First-principles data

Ti3NiZn2 in P4/mmm by r2SCAN -> ratio of absorption cross-section to particle volume for a small sphere suspended in water at wavelengths of 400 to 700 nm 15 μm²/μm³, ratio of absorption cross-section to particle volume for a small sphere suspended in water at wavelengths of 700 to 1350 nm 4.9 μm²/μm³